First-principles data

K3Ag3SbAs [R3m, rhombohedral] by SevenNet-0+D3(BJ) (machine-learned potential) → elastic-constant Debye temperature TD 159.6 K
Ti5Pb [Cmmm, orthorhombic] by DFT-PBEsol → elastic-constant Debye temperature TD 336.9 K
LaAuAlGa2 [Imm2] by MACE-MPA-0 (machine-learned potential) → elastic-constant Debye temperature TD 267.7 K
Mg3Se2Te [Cc] by DFT-PBEsol → elastic-constant Debye temperature TD 217.6 K
LaSi3 [Pm-3m, cubic] by DFT-r2SCAN → elastic-constant Debye temperature TD 397.1 K
Mg3Cd3Se2Te4 [P3m1, trigonal] by DFT-r2SCAN → elastic-constant Debye temperature TD 186.0 K
Sr2YO3 [P-3m1, trigonal], P-3m1 order with 17% unlike pairs by SevenNet-l3i5 (machine-learned potential) → elastic-constant Debye temperature TD 386.5 K
RbTl3I4 [Cmmm] by DFT-r2SCAN → elastic-constant Debye temperature TD 97.57 K